Simulation summary

According to MACE-MPA-0 (machine-learned potential), MoZn$_4$ [Im-3m] has a unit-cell volume of 212.0 Å³ and a number of atoms in the cell of 10.
According to r²SCAN, CeNp$_2$Zr$_3$N$_6$ [C2/m] has a unit-cell volume (24 atoms) of 326.4 Å³ and a volume per atom of 13.60 Å³.
According to GGA-PBE, NbMnSi [P-62m] has a unit-cell volume of 124.2 Å³ and a number of atoms in the cell of 9.
According to GGA-PBEsol, BaLa$_4$Y$_4$ [I4/mmm] has a unit-cell volume (Z = 2) of 613.2 Å³ and a volume per atom of 34.06 Å³.